Simulation summary

hexagonal Be2Ti (space group P6/mmm) was studied in MS-B86bl, where its cell volume V (3 atoms) equals 34.62 Å³ and its volume per atom equals 11.54 Å³. Bi6Cu3S10I (space group Pnma) was studied in r2SCAN+D3, where its unit cell volume (Z = 4) equals 1886 Å³. MnNi3Co (space group I4mm) was studied in PBEsol, where its cell volume (Z = 2) equals 109.6 Å³. tetragonal YAuH2 (space group P4/nmm) was studied in PBEsol, where its cell volume (8 atoms) equals 97.36 Å³ and its volume per atom equals 12.17 Å³.